First-principles data

crystal & symmetry & system & method & result \\
\hline
NiTi$_4$C$_2$ & Cmcm & - & DFT (r2SCAN) & imaginary dielectric function ε$_2$ (interband only) at 0.5 eV 51; imaginary dielectric function ε$_2$ (interband only) at 0.75 eV 45; imaginary dielectric function ε$_2$ (interband only) at 1 eV 35; imaginary dielectric function ε$_2$ (interband only) at 1.25 eV 30; imaginary dielectric function ε$_2$ (interband only) at 1.5 eV 21; imaginary dielectric function ε$_2$ (interband only) at 2 eV 14 \\
ThRhCd2 & Cmcm & (011) surface & DFT (r2SCAN) & surface formation energy 1.27 J/m^2 \\